Simulation summary

formula, symmetry, case, method, result
B2SeS2, "I4_1md, No. 109", at T = 300 K, r²SCAN, cubic anharmonicity of the forces at classical thermal amplitudes as a percentage of the harmonic term 13; four-phonon percentage of the total scattering rate of heat-carrying phonons 2; wave-like tunneling share of κL in percent 1
scandium zinc silicide Sc3Zn4Si2, "P-62m, No. 189", -, LDA, volume 15 Å^3/atom